Computed values

We ran r²SCAN+rVV10 on CsBe3SeI5 (C2) and found that its unit-cell volume (Z = 4) is 1325 Å³.